First-principles data

[HSE06 hybrid DFT] orthorhombic As1 P1 Sn1 Zn1 (I2₁2₁2₁, no. 24), Zn-site Gd (remark: 4f levels left out): transition level above valence band (+1/0) = 1.14 eV, transition level below conduction band (+1/0) = 0.00 eV
[HSE06 hybrid DFT] orthorhombic lead bromide iodide (Pnma, no. 62), Br-site O: transition level above valence band (+1/-1) = 0.81 eV, transition level below conduction band (+1/-1) = 2.45 eV
[DD-RSH-CAM] chalcopyrite ZGP (I-42d, no. 122), antisite P on the Zn sublattice: transition level above valence band (+3/+2) = 0.19 eV, transition level below conduction band (+3/+2) = 1.72 eV, transition level above valence band (+2/+1) = 0.49 eV, transition level below conduction band (+2/+1) = 1.42 eV, transition level above valence band (+1/0) = 1.24 eV, transition level below conduction band (+1/0) = 0.67 eV
[HSE06 hybrid DFT] monoclinic Br1 H1 O1 Rb2 (P2₁/m, no. 11), native Br interstitial: transition level above valence band (+1/0) = 1.88 eV, transition level below conduction band (+1/0) = 3.17 eV, transition level above valence band (0/-1) = 1.92 eV, transition level below conduction band (0/-1) = 3.13 eV
[HSE06 hybrid DFT] monoclinic Ga2 P4 Sr3 (C2/c, no. 15), Ga-site Si: transition level above valence band (+1/0) = 1.60 eV, transition level below conduction band (+1/0) = 0.17 eV, transition level above valence band (0/-1) = 1.63 eV, transition level below conduction band (0/-1) = 0.15 eV
[r2SCAN meta-GGA] amorphous Y2O3, S on O's site, mean over sites (remark: the same calculation in HSE06 failed its lab check; a learned potential made the glass): transition level above valence band (+2/+1) = 1.44 eV, transition level above valence band (+1/0) = 0.39 eV, transition level above valence band (0/-1) = 3.98 eV, transition level above valence band (+2/0) = 0.92 eV
[r2SCAN with HSE06 band edges] cubic silver hexafluoroantimonate(V) (Ia-3, no. 206), Sb-site Ni (remark: further charges may be stable): transition level above valence band (-2/-3) = 3.52 eV
[DD-RSH-CAM] orthorhombic BVO (Pbcn, no. 60), H in an interstitial position: transition level above valence band (+1/0) = 1.90 eV, transition level below conduction band (+1/0) = 2.61 eV
[HSE06 hybrid DFT] ZnAs2O4 (P21/c), Ge on As's site, site 4e at 0.01 0.73 0.09 (remark: further charges may be stable): transition level above valence band (+1/-1) = 2.19 eV, transition level below conduction band (+1/-1) = 2.65 eV
[HSE06 hybrid DFT] double perovskite strontium yttrium tantalate, O-site N, site multiplicity 4, Wyckoff letter e, coordinates 0.35 0.23 0.04 (remark: further charges may be stable): transition level above valence band (+3/+2) = 1.27 eV, transition level below conduction band (+3/+2) = 4.21 eV, transition level above valence band (+2/0) = 1.96 eV, transition level below conduction band (+2/0) = 3.51 eV, transition level above valence band (0/-1) = 2.19 eV, transition level below conduction band (0/-1) = 3.29 eV
[HSE06 hybrid DFT] pyrochlore La2Hf2O7 (Fd-3m), N on O's site, site 8a at 0.12 0.12 0.12: transition level above valence band (+3/+2) = 0.48 eV, transition level below conduction band (+3/+2) = 5.51 eV
[r2SCAN with HSE06 band edges] monoclinic Cu3 Ga1 In2 Se6 (C2, no. 5), Se-site F, on the 4c site with fractional coordinates (0.23, 0.38, 0.49) (remark: further charges may be stable): transition level above valence band (+1/-1) = 0.88 eV, transition level below conduction band (+1/-1) = 0.07 eV